Computed values

Crystal	Functional	Work of separation [J/m²]	Work of adhesion (at most twice the metal's surface energy) [J/m²]	Spacing [Å]
B-terminated ZrB2(0001) (aluminium diboride structure)–TiN(001) interface	r²SCAN+rVV10	2.84	2.84	2.31